IrCo3Ru [R3m] by SevenNet-l3i5 (machine-learned potential) => unit cell volume (hexagonal axes) 186.2 Å³, number of formula units Z 3, volume per atom 12.41 Å³
ScCu2O4 [I41/a] by SevenNet-l3i5 (machine-learned potential) => unit cell volume 284.9 Å³, number of atoms in the cell 28
Nb2WB2 [P4/mbm] by DFT (PBE) => unit cell volume (10 atoms) 123.5 Å³
MgBeGeSiAs4 [I-4] by SevenNet-0 (machine-learned potential) => unit cell volume (Z = 2) 355.6 Å³